Compound; Symmetry; System; Functional; Lowest Γ-point phonon frequency excluding acoustic modes (imaginary reported as negative) [cm^-1]
SO2; Aea2, No. 41; under an applied pressure of 2 GPa; BEEF-vdW; 65.99